First-principles data

formula	space group	theory	result
Cs2VCl5F	I4mm	r²SCAN+U+rVV10	electron mass (in the ab plane) 18 m_e; electron mass (along c) 9.4 m_e
CsPbSbBr6	P312	r²SCAN+rVV10	electron mass (in the ab plane) 0.82 m_e; electron mass (along c) 1.3 m_e
C18H15NO5	Cc	r²SCAN+rVV10	electron mass (at 2° from c) 9.1 m_e
KBe2InF8	C2/m	r²SCAN	electron mass (along b) 0.77 m_e; electron mass (at 2° from a) 0.84 m_e; electron mass (at 2° from the normal to the ab plane) 1.5 m_e
Zr3Br2Cl4	P3m1	r²SCAN+rVV10	electron mass (in the ab plane) 0.77 m_e; electron mass (along c) 0.94 m_e
BaAg2SeS	I4cm	r²SCAN+rVV10	electron mass (in the ab plane) 0.18 m_e; electron mass (along c) 0.30 m_e
NaNd4N2I7	Pna21	r²SCAN+rVV10	electron mass (along c) 4.4 m_e; electron mass (along b) 6.4 m_e; electron mass (along a) 40 m_e
Pt2SnO6	C2/m	r²SCAN+rVV10	electron mass (at 30° from the normal to the ab plane) 0.84 m_e; electron mass (along b) 1.2 m_e; electron mass (at 6° from [10−1]) 1.7 m_e
La2ONBr	C2/m	r²SCAN	electron mass (at 2° from c) 0.88 m_e; electron mass (along b) 1.5 m_e; electron mass (at 2° from the normal to the bc plane) 6.0 m_e
C14H11NO3	P21	r²SCAN+rVV10	electron mass (along b) 7.5 m_e
RbLaSi(CN2)4	I-4	r²SCAN	electron mass (in the ab plane) 5.1 m_e; electron mass (along c) 42 m_e
BaCd2P2	P-3m1	r²SCAN+rVV10	electron mass (in the ab plane) 0.13 m_e; electron mass (along c) 3.5 m_e
GdIrH6	R-3m	r²SCAN	electron mass (in the ab plane) 7.1 m_e; electron mass (along c) 10 m_e
TlSrSeI	R3m	r²SCAN+rVV10	electron mass (in the ab plane) 1.4 m_e; electron mass (along c) 3.1 m_e
Rb2MnVS4	Fddd	r²SCAN+rVV10	electron mass (along a) 1.0 m_e; electron mass (along c) 40 m_e
Sc2CrNpO8	Cmmm	r²SCAN	electron mass (along a) 15 m_e; electron mass (along b) 15 m_e; electron mass (along c) 21 m_e
Fr3Na(O2)4	I-42m	r²SCAN	electron mass (in the ab plane) 13 m_e; electron mass (along c) 13 m_e
Ti2Ni2InBi	I-42d	r²SCAN	electron mass (in the ab plane) 0.94 m_e; electron mass (along c) 0.92 m_e
SrBiO(BO3)	P21/c	r²SCAN	electron mass (at 18° from the normal to the bc plane) 0.82 m_e; electron mass (along b) 1.1 m_e; electron mass (at 18° from c) 1.6 m_e
potassium tetrafluoroaluminate	P4/mmm	r²SCAN	electron mass (in the ab plane) 0.55 m_e; electron mass (along c) 0.56 m_e
Na3Ba3BiAs2	P-62m	r²SCAN+rVV10	electron mass (in the ab plane) 0.58 m_e; electron mass (along c) 0.20 m_e
RhTaO4	P2/c	r²SCAN	electron mass (along [10−1]) 0.62 m_e; electron mass (along b) 0.93 m_e; electron mass (at 7° from [101]) 1.5 m_e
β-silver cadmium iodide	I-42m	r²SCAN+rVV10	electron mass (in the ab plane) 0.26 m_e; electron mass (along c) 0.31 m_e
C11H9N5O6	P-1	r²SCAN+rVV10	electron mass (along b) 2.5 m_e; electron mass (at 4° from c) 3.9 m_e